First-principles data

Task: estimate the DFT-PBEsol result for Ga3Al2P2Sb3 (R3m).
Answer: average volume per atom 25.2 Å^3/atom